DFT results

Within r2SCAN meta-GGA, Na2Sn2Ge2O7 (P-3, no. 147) is found to have an elastic constant (C15) of -4.9 GPa.